r2SCAN predicts that K3PO4·7H2O [P2_1, monoclinic] has a calculated least direct gap of 5.19 eV.
HSE06 gives CsAs3O6 [P-1] a calculated least direct gap of 5.17 eV, a calculated band gap with spin-orbit coupling of 5.14 eV, a density of 3.66 g/cm³ and an energy above competing phases of 25 meV/atom.
r2SCAN+rVV10 with HSE06 band edges gives Cs2P3(001) deposited on SnO2(100) a valence offset (film less substrate) of 3.27 eV and a conduction offset (film less substrate) of 1.81 eV.
r2SCAN gives Nb2CoB2 [Immm, orthorhombic] a plasma frequency of 3.06 eV, a rms Fermi velocity of 3.01 ×10⁵ m/s, a resistivity times mean free path of 17.1 ×10⁻¹⁶ Ω m², a lowest plasma frequency of 2.52 eV, a highest plasma frequency of 3.64 eV and a resistivity times mean free path along best axis of 12.8 ×10⁻¹⁶ Ω m².
r2SCAN predicts that ScNiZn4 [Pmma] has a plasma frequency of 4.30 eV, a rms Fermi velocity of 5.13 ×10⁵ m/s, a resistivity times mean free path of 14.5 ×10⁻¹⁶ Ω m², a lowest plasma frequency of 3.14 eV, a highest plasma frequency of 5.60 eV and a resistivity times mean free path along best axis of 9.16 ×10⁻¹⁶ Ω m².
r2SCAN+rVV10 gives La3BiS2 [P-3m1, trigonal] a states at the Fermi level per eV per atom of its element (La 5d) of 0.60, a states at the Fermi level per eV per atom of its element (La 4f) of 0.14, a states at the Fermi level per eV per atom of its element (Bi 6s) of 0.002, a states at the Fermi level per eV per atom of its element (Bi 6p) of 0.10 and a states at the Fermi level per eV per atom of its element (S 3p) of 0.055.
r2SCAN predicts that Pd9PtZn2 [P4/mmm, tetragonal] (remark: metallic, and in good metals electrons carry most of the heat) has a bulk over shear modulus of 3.66, a longitudinal sound speed of 4.54 km/s, a transverse sound speed of 2.03 km/s, a mean sound speed of 2.29 km/s, a Debye temperature of 279 K and a minimum lattice thermal conductivity of 0.80 W/(m K).
r2SCAN + SOC predicts that TiRuGe [Ima2, orthorhombic] (remark: The undoped crystal's own electrons and holes change the coefficient by 10 μV/K or more up to 10²¹ per cm³ at 300 K, up to 10²¹ at 600 K and up to 10²¹ at 900 K, and the second set's often at heavier doping and lower temperature too. Those values, of which some even have their sign reversed, hang on the overlap, and on giving electrons and holes the same relaxation time. HSE06 gives these bands no gap) has a undoped conductivity over relaxation time (a, 300 K) of 110 ×10¹⁸ per Ω m s, a undoped conductivity over relaxation time (a, 600 K) of 110 ×10¹⁸ per Ω m s, a undoped conductivity over relaxation time (a, 900 K) of 120 ×10¹⁸ per Ω m s, a undoped conductivity over relaxation time (b, 300 K) of 32 ×10¹⁸ per Ω m s, a undoped conductivity over relaxation time (b, 600 K) of 33 ×10¹⁸ per Ω m s and a undoped conductivity over relaxation time (b, 900 K) of 33 ×10¹⁸ per Ω m s.
r2SCAN predicts that SrLaPt2In4 [Amm2, orthorhombic] has a states at the Fermi level of 0.57 per eV per atom.
r2SCAN+rVV10 predicts that P2S3 [Pmn2_1, orthorhombic] has a shear modulus of 8.3 GPa, a Young's modulus of 21.7 GPa, a Poisson ratio of 0.30, a density of 2.12 g/cm³, a hydrostatic bulk modulus of 13.7 GPa and a universal anisotropy index of 24.
GW (G₀W₀@r2SCAN) gives TaOCl2Br [C2/m, monoclinic] a calculated band gap of 4.8 eV.
r2SCAN gives Y3GaSn2 [Pnma, orthorhombic] a states at the Fermi level per eV per atom of its element (Y 4d) of 0.89, a states at the Fermi level per eV per atom of its element (Ga 4s) of 0.037, a states at the Fermi level per eV per atom of its element (Ga 4p) of 0.19, a states at the Fermi level per eV per atom of its element (Sn 5s) of 0.010 and a states at the Fermi level per eV per atom of its element (Sn 5p) of 0.11.
r2SCAN+rVV10 gives C23H22O5 [P1, triclinic] a formation energy of -0.2 eV/atom.
r2SCAN+rVV10 predicts that Cs2HgGeSe4 [C2/c] has a net magnetic moment of 0.0 μB/atom.
SevenNet-l3i5 (machine-learned potential) gives LaNi2Mg [R-3m] a bulk modulus of 58 GPa.
r2SCAN predicts that Ti5In2Si2 [Cmce] has an absorption of a small sphere in water (400 to 700 nm) of 16 μm²/μm³ and an absorption of a small sphere in water (700 to 1350 nm) of 5.2 μm²/μm³.